According to mBEEF, the Lu-Zn compound LuZn2 in P6/mmm has a conventional cell volume (3 atoms) of 56.25 Å³ and a volume per atom of 18.75 Å³.
At the DFT (PBEsol) level, the vanadium oxide V6O in P-31m shows a unit cell volume (7 atoms) of 84.75 Å³ and a volume per atom of 12.11 Å³.
At the DFT (PBEsol) level, the zirconium palladium silicide ZrPdSi in P-62m shows a volume of the unit cell (9 atoms) of 145.2 Å³.
According to DFT (r2SCAN), α-gallium germanium telluride has a unit cell volume (hexagonal axes) of 517.1 Å³ and a number of atoms in the cell of 18.
At the MACE-MPA-0 (machine-learned potential) level, Cs6OS2 in P-3m1 shows a unit-cell volume of 333.5 Å³, a number of atoms in the cell of 9 and a volume per atom of 37.06 Å³.
According to DFT (r2SCAN), the scandium magnesium silicide ScMgSi in P-62m has a cell volume of 172.3 Å³ and a number of atoms in the cell of 9.
According to DFT (r2SCAN), SrSiF6 (strontium hexafluorosilicate) in P4_2/mcm has a cell volume (16 atoms) of 200.8 Å³ and a volume per atom of 12.55 Å³.
According to DFT (r2SCAN), the barium magnesium oxide BaMg5O6 in C2/m has a unit cell volume (Z = 2) of 275.3 Å³.
According to hybrid DFT (HSE06), KLi2Sb in Pmmn has a unit cell volume of 220.0 Å³, a number of formula units Z of 2 and a volume per atom of 27.50 Å³.
At the DFT (PBE) level, the magnesium cobalt carbide MgCo22C6 in Fm-3m shows a volume of the conventional unit cell (116 atoms) of 1104 Å³.
According to MACE-MPA-0 (machine-learned potential), the silver oxide Ag4O3 in I4_1/amd has a volume of the unit cell of 473.3 Å³ and a number of atoms in the cell of 28.
According to DFT-LDA, B4AlP3As2 in Imm2 has a cell volume of 274.9 Å³ and a number of atoms in the cell of 20.
According to DFT (PBEsol), In5As3Sb2 in R3m has a unit cell volume (hexagonal axes) of 939.0 Å³ and a number of formula units Z of 3.
According to Stillinger-Weber (force field), Cd8S5Te3 in P3m1 has a cell volume of 447.4 Å³ and a number of formula units Z of 1.
At the DFT (r2SCAN) level, the Sc-Hf-Pd-Pt compound ScHfPd4Pt2 in P-4m2 shows a cell volume V (8 atoms) of 126.5 Å³.
At the MACE-MPA-0 (machine-learned potential) level, AlPO2Se2 in P1 shows a volume of the conventional unit cell of 130.0 Å³ and a number of formula units Z of 1.